Computed values

Formula & Symmetry & Method & Remark & Result \\
\hline
triclinic SnCuV$_2$ & P$\bar{1}$, triclinic & DFT-r2SCAN & - & largest atomic moment 1.87 μB; magnetisation 0.00 T; size of the spin polarisation at Fermi level 0.00 % \\
orthorhombic PtTi$_3$P$_2$ & Pmma, orthorhombic & r²SCAN+rVV10 & - & largest atomic moment 0.56 μB; magnetisation 0.00 T; size of the spin polarisation at Fermi level 0.00 %; lead of parallel spins over the best other order -13 meV per magnetic atom \\
orthorhombic FeV$_{12}$Ge$_3$ & Pmmm, orthorhombic & DFT-r2SCAN & - & largest atomic moment 1.67 μB; magnetisation 0.04 T; size of the spin polarisation at Fermi level 9 %; lead of parallel spins over the best other order 5 meV per magnetic atom \\
cubic TaNiBa$_2$O$_6$ & Fm$\bar{3}$m, cubic & DFT-r2SCAN & the magnetic order is undecided & largest atomic moment 1.62 μB; magnetisation 0.09 T \\
Y3Ni6N & Pmn21 & DFT-r2SCAN & the magnetic order is undecided & largest atomic moment 0.55 μB; magnetisation 0.00 T; size of the spin polarisation at Fermi level 0.00 %; lead of parallel spins over the best other order -1 meV per magnetic atom \\
Ag8Al7TcF32 & P-1 & DFT-r2SCAN & - & largest atomic moment 2.34 μB; magnetisation 0.08 T \\